First-principles data

[PET-MAD-S 1.6 (machine-learned potential)] ScZrZn2 in Fm-3m: Hill shear modulus = 18.76 GPa, Hill-averaged Young's modulus = 52.23 GPa, C11 = 86.29 GPa, C12 = 77.91 GPa, C44 = 44.44 GPa, Hill-averaged Poisson ratio = 0.392